calcite-type BInO<sub>3</sub> (space group R-3c) was studied in PBE, where its volume of the unit cell (hexagonal axes, 30 atoms) equals 330.0 Å³ and its volume per atom equals 11.00 Å³.
Within r²SCAN, O<sub>23</sub>Si<sub>12</sub> (space group P1) is found to have a volume of the unit cell (35 atoms) of 445.9 Å³.